Computed values

MoTa [#65]
functional: r2SCAN
formation energy from the elements: -0.11 eV atom⁻¹

Cu₄Ni₃Zn [#99]
functional: r2SCAN, from the Fermi surface
direction-averaged plasma frequency: 4.90 eV

AlB₈Nb₂Ti [#191]
functional: r2SCAN
imaginary part of the interband dielectric function at 3 eV: 18
imaginary part of the interband dielectric function at 5 eV: 9.3

BaS₂Te [#44]
functional: HSE06
ε_inf: 5.35
optical index n: 2.31
n_max − n_min: 0.279
sub-gap reflectivity R: 0.157
high-frequency polarizability α_∞: 17.2 Å³ per formula unit